r²SCAN gives La$_3$Pd$_2$CuAl$_3$ in P-62m, hexagonal a Drude plasma frequency of 3.23 eV, a square root of the mean-square Fermi velocity of 4.02 ×10⁵ m/s, a ρλ of 19.9 ×10⁻¹⁶ Ω m², a lowest free-carrier plasma energy of 2.70 eV, a largest intraband plasma frequency of 4.09 eV and a product of bulk resistivity and mean free path (ρ$_{0λ}$) along the optimal axis of 12.9 ×10⁻¹⁶ Ω m². r²SCAN gives Zr$_3$TiZn$_8$ in P3m1, trigonal a product of resistivity and electron mean free path along the least favourable axis of 20.1 ×10⁻¹⁶ Ω m² and a spin polarization P of the electric current of -8 %. r²SCAN+U gives Co$_3$Mn$_2$Cr$_3$O$_{16}$ in Cm, monoclinic an effective hole mass parallel to a of 1.4 m₀, a m$_h$* (∥ b) of 3.1 m₀ and a c-axis hole mass m$_h$,c of 50 m₀. r²SCAN+U gives CaVMoO6 in Cc an average spin moment per V atom including induced moments of 1 μ_B. r²SCAN gives the crystalline Mo$_3$VC$_4$/a-ZrO$_2$ interface (remark: a learned potential made the glass; this method failed its lab check) a metal gate effective work function of 4.372 eV. r²SCAN gives MoPd5Pt2 in Pbam a DOS(E$_F$) (with SOC) of 0.84 per eV per atom. r²SCAN+rVV10 predicts that TiSeS in P2/m, monoclinic has an enthalpy of formation of -1.41 eV/atom. r²SCAN predicts that Pd$_5$BiAs in P4/mmm, tetragonal has a R(450 nm) of 51 %, a R(550 nm) of 58 %, a R(633 nm) of 59 % and a R(650 nm) of 59 %. r²SCAN gives the 119Sn Mössbauer spectrum of Cu$_2$PdSnSe$_4$ in I-42m, tetragonal an isomer shift (IS) at the Sn site relative to CaSnO$_3$ or SnO$_2$ of 2.13 mm/s, an electric quadrupole splitting at the tin nucleus of 0.25 mm/s, a Sn-site V$_{zz}$ of -3.00 ×10²¹ V/m² and an EFG asymmetry parameter η at the Sn site of 0.00. PBEsol+DMFT predicts that Zr$_2$FeZn in Cmmm, orthorhombic has a largest long-lived d-shell local moment in the paramagnetic state of 0.688 μ_B, a maximum short-time (τ = 0) d-shell moment of 1.834 μ_B and a quasiparticle mass enhancement factor m*/m$_b$ of 1.728. MACE-MPA-0 (machine-learned potential) gives Mg$_2$Ni$_2$Si$_3$ in C2/m, monoclinic a min. optical phonon freq. at Γ (imag. as negative) of 127.7 1/cm. r²SCAN gives Hf$_6$MnGe$_2$ in P-62m, hexagonal a Hf 5d contribution to N(E$_F$) in states per eV per Hf atom of 0.63, a Mn 3d contribution to N(E$_F$) in states per eV per Mn atom of 0.41, a Ge 4s contribution to N(E$_F$) in states per eV per Ge atom of 0.004 and a Ge 4p contribution to N(E$_F$) in states per eV per Ge atom of 0.077. r²SCAN+rVV10 gives Fm-3m Au(100) on P63mc MoN(10-10) a separation work of 2.40 J/m^2 and a smallest cross-interface atomic separation of 2.17 angstrom. r²SCAN+rVV10 gives a-Al-Ba-Si-O-N (cation ratio Al:Ba:Si = 62:20:18, N/(N+O) = 0.34) (remark: a learned potential made the glass) a dens. of 3.74 g/cc. r²SCAN+rVV10 predicts that Tl2PtRh2Se6 in C2/m has a hull distance of 42 meV/atom, a crystal binding energy relative to isolated atoms of 3.97 eV/atom, a mass per unit volume of 8.07 g/cc and an E$_{form}$ (SOC) of -0.430 eV/atom. r²SCAN+rVV10 gives W substituting for Ge in HfGeO4 in I41/a (1 in 4) an energy of substitution of 1.04 eV. r²SCAN gives Ca$_2$CuZn$_4$Si$_3$ in P-4m2, tetragonal a Drude plasma frequency of 4.54 eV, a square root of the mean-square Fermi velocity of 7.39 ×10⁵ m/s, a ρλ of 18.8 ×10⁻¹⁶ Ω m², a lowest free-carrier plasma energy of 2.67 eV, a largest intraband plasma frequency of 5.23 eV and a product of bulk resistivity and mean free path (ρ$_{0λ}$) along the optimal axis of 14.4 ×10⁻¹⁶ Ω m². r²SCAN+U gives Fe$_9$O$_{10}$ in P-1, triclinic a mean Bader basin volume V$_{Bader}$ of Fe of 8.8 Å3 and a mean Bader basin volume V$_{Bader}$ of O of 11.9 Å3. r²SCAN predicts that Cu$_4$O(SeO$_3$)$_3$ in P-1, triclinic has an electron effective mass m$_n$* (density of states) of 6.2 m₀, a conduction band effective density of states N$_c$ at room temperature of 3.9e+20 cm^-3, an energy offset of the next same-spin conduction band of 0.05 eV, an effective mass (holes) of 34 m₀, a hole DOS mass m$_{dh}$ of 11 m₀ and a 300 K effective density of valence-band states N$_V$ of 8.9e+20 cm^-3. SevenNet-l3i5 (machine-learned potential) gives ScBi$_3$O$_6$ in P2$_1$/c, monoclinic a min. optical phonon freq. at Γ (imag. as negative) of 27.25 1/cm. r²SCAN with HSE06 band edges predicts that a fluorine atom occupying a sulfur lattice site in pyrite-type RuS$_2$ in Pa-3, cubic (under the most favorable growth conditions for the defect) has a defect formation energy at the valence band maximum (q = +1) of -0.14 eV, a defect formation energy at the valence band maximum (q = 0) of 1.06 eV and a defect formation energy at the valence band maximum (q = -1) of 2.82 eV. r²SCAN gives Hf$_4$C$_2$BiS in P-6m2, hexagonal a L* value of 79, a CIELAB a* (+ red, − green) of -2, a CIELAB b* (+ yellow, − blue) of 8 and a CIE 1976 a,b chroma of 8. r²SCAN predicts that ZnTa$_2$O$_6$ in Imm2, orthorhombic has a Zn-site V$_{zz}$ of -2.46 ×10²¹ V/m², an EFG asymmetry parameter η at the Zn site of 0.18, a magnitude of the Zn quadrupole coupling constant of 7.26 MHz, a highest ν$_{NQR}$(Zn) of 2.17 MHz, a Ta-site V$_{zz}$ of -10.5 ×10²¹ V/m² and an EFG asymmetry parameter η at the Ta site of 0.73. r²SCAN gives BaPa4O10 in I4/mmm an average interband ε₂ between 800 and 2500 nm of 6.0.